SiTe in P-3m1, no. 164 | r2SCAN+rVV10 | absorptive part of the interband relative permittivity at 0.5 eV: 16 | absorptive part of the interband relative permittivity at 0.75 eV: 24 | absorptive part of the interband relative permittivity at 1 eV: 23 | absorptive part of the interband relative permittivity at 1.25 eV: 14 | absorptive part of the interband relative permittivity at 1.5 eV: 12 | absorptive part of the interband relative permittivity at 2 eV: 39